DFT results

With Stillinger-Weber (force field), we obtain for Hg5SSe2Te2 (No. 44) a volume of the unit cell of 591.8 Å³, a number of formula units Z of 2 and a volume per atom of 29.59 Å³. Calculations on Pb2ZrNbO6 (P4/mmm) with PET-MAD-S 1.6 (machine-learned potential) yield a unit-cell volume of 138.1 Å³ and a number of atoms in the cell of 10. Calculations on GaAlSi2As2 (No. 31) with r2SCAN+rVV10 yield a unit cell volume of 521.5 Å³ and a number of formula units Z of 4. Calculations on rocksalt GaN (No. 225) with DFT-PBEsol yield a cell volume V (Z = 4) of 75.30 Å³. Calculations on HfTaO4 (No. 115) with DFT-PBE yield a volume of the unit cell of 65.97 Å³ and a number of formula units Z of 1. Calculations on BaAu6Bi2 (No. 71) with r2SCAN+rVV10 yield a volume of the unit cell (18 atoms) of 441.9 Å³. With PET-MAD-S 1.6 (machine-learned potential), we obtain for Ca4F6BrCl (No. 6) a unit cell volume (12 atoms) of 208.5 Å³ and a volume per atom of 17.38 Å³. Calculations on CoFeRhS4 (P4122) with DFT-r2SCAN yield a unit cell volume (28 atoms) of 475.7 Å³ and a volume per atom of 16.99 Å³. With AM05, we obtain for CoPdSi4 (No. 166) a unit cell volume (hexagonal axes, 36 atoms) of 504.7 Å³. Calculations on Tl5Br3I2 (No. 12) with DFT (LDA) yield a unit cell volume of 719.1 Å³, a number of formula units Z of 2 and a volume per atom of 35.95 Å³. Calculations on Mg4In4SiTe12 (I-4) with r2SCAN+rVV10 yield a volume of the conventional unit cell of 1435 Å³ and a number of formula units Z of 2. With SevenNet-l3i5 (machine-learned potential), we obtain for HfMoC (No. 156) a unit cell volume of 42.96 Å³, a number of atoms in the cell of 3 and a volume per atom of 14.32 Å³. With PET-MAD-S 1.6 (machine-learned potential), we obtain for TiSi2C3 (No. 186) a unit cell volume (Z = 2) of 134.6 Å³. Calculations on NbReS3Te (P3m1) with PBE+D3(BJ) yield a unit cell volume (6 atoms) of 117.9 Å³. Calculations on Ga2TeSe (No. 156) with DFT (LDA) yield a unit cell volume of 207.7 Å³ and a number of formula units Z of 2. With DFT-PBEsol, we obtain for Ba2OsO6 (No. 164) a unit cell volume of 124.8 Å³ and a number of atoms in the cell of 9. With rev-vdW-DF2, we obtain for LaOBr (No. 129) a volume of the unit cell (Z = 2) of 127.2 Å³ and a volume per atom of 21.20 Å³. Calculations on Ba2Ni2Cu (No. 64) with DFT-r2SCAN yield a volume of the unit cell of 458.4 Å³, a number of atoms in the cell of 20 and a volume per atom of 22.92 Å³. With DFT-r2SCAN, we obtain for IrPdGe2 (No. 31) a unit cell volume of 126.2 Å³ and a number of formula units Z of 2. Calculations on B2 CuZn with rSCAN yield a cell volume V (Z = 1) of 24.96 Å³. Calculations on Cs2Na2SeTe (No. 99) with DFT-PBEsol yield a volume of the unit cell of 214.7 Å³ and a number of formula units Z of 1. Calculations on PdCuSb2 (No. 164) with DFT-r2SCAN yield a volume of the conventional unit cell of 80.28 Å³ and a number of formula units Z of 1. With DFT-PBEsol, we obtain for Ta2NbW2C5 (No. 12) a unit cell volume (Z = 2) of 213.3 Å³. With DFT-PBEsol, we obtain for Sr2Rh2GeSi (P4mm) a cell volume V of 141.3 Å³ and a number of atoms in the cell of 6.